| Crystal | Symmetry | Method | Result |
|---|---|---|---|
| TaNbO5 | I4mm | WC | unit cell volume (Z = 2) 263.9 Å³ |
| Sr3Mg3N2Sb2 | Fmmm | DFT (LDA) | volume of the unit cell 839.0 Å³; number of atoms in the cell 40 |
| magnesium fluorosilicate | Fm-3m | DFT-HSE06 | unit cell volume (32 atoms) 393.7 Å³; volume per atom 12.30 Å³ |
| ScNiSi3 | Cmmm | r2SCAN+rVV10 | unit cell volume (Z = 4) 299.8 Å³; volume per atom 14.99 Å³ |
| ordered Cd0.25Hg0.75Te0.25Se0.75 | Cm | HISS | unit-cell volume 481.7 Å³; number of atoms in the cell 16 |
| YPd3Au2 | Cmmm | MS-PBEl | cell volume V (12 atoms) 221.6 Å³ |
| body-centered cubic niobium metal | - | DFT-PBEsol | volume of the conventional unit cell 34.86 Å³; number of atoms in the cell 2 |
| Sc2ZrAlN | P4/mmm | DFT-r2SCAN | volume of the unit cell 85.90 Å³; number of atoms in the cell 5; volume per atom 17.18 Å³ |
| NaAlTe2 | I-42d | DFT-r2SCAN | volume of the unit cell (Z = 4) 541.4 Å³ |
| TbHO | Pnma | DFT-r2SCAN | unit-cell volume (Z = 4) 152.4 Å³ |
| K2MgAu9 | Pmm2 | DFT-r2SCAN | conventional cell volume (12 atoms) 257.5 Å³ |
| SrMg2Ag | Cmcm | DFT-r2SCAN | cell volume (16 atoms) 433.0 Å³ |